Calculated properties

* CaZn3Sn4O12 in Im-3, no. 204: r²SCAN + SOC valence split off energy 0.002 eV, valence spin splitting 0.00 meV, valence spin splitting coefficient α 0.00 eV Å, conduction spin splitting 0.00 meV, conduction spin splitting coefficient α 0.00 eV Å
* In4AsP3 in Amm2, no. 38: r²SCAN + SOC valence split off energy 0.17 eV, valence spin splitting 0.00 meV, conduction spin splitting 0.00 meV